DFT results

According to G₀W₀@PBEsol, Co2FeGa [Fm-3m] has a PBEsol+G0W0 quasiparticle lifetime of electrons 2 eV above the Fermi level of 4.1 fs, an electron λ_inel (2 eV, G₀W₀ on PBEsol) of 3.7 nm, an electron λ_inel (5 eV, G₀W₀ on PBEsol) of 1.3 nm, a G0W0/PBEsol hot-hole lifetime at 2 eV of 4.5 fs, a hole λ_inel (2 eV, G₀W₀ on PBEsol) of 0.6 nm and a ratio of majority-spin to minority-spin electron inelastic mean free paths at 2 eV (G0W0 on PBEsol) of 4.6.